Computed values

Gd3LaB24 [P4/mmm]; PBE+U (remark: another spin order may be lower); magnetic moment: 21.25 μB per formula unit